First-principles data

- Ba2Sc2Sn2O (I4/mmm): r2SCAN meta-GGA magnitude of CQ(Sc) 2.53 MHz, highest Sc NQR frequency 0.502 MHz, electric field gradient (EFG) Vzz at tin nuclei 1.17 ×10²¹ V/m², electric field gradient asymmetry η at the tin nucleus 0.00, electric field gradient (EFG) Vzz at oxygen nuclei -1.57 ×10²¹ V/m², electric field gradient asymmetry η at the oxygen nucleus 0.00
- Zr2Ru5ZnSi2 (P4/mbm, No. 127): r2SCAN meta-GGA magnitude of CQ(Zn) 4.01 MHz, highest Zn NQR frequency 1.20 MHz, electric field gradient (EFG) Vzz at silicon nuclei 0.98 ×10²¹ V/m², electric field gradient asymmetry η at the silicon nucleus 0.03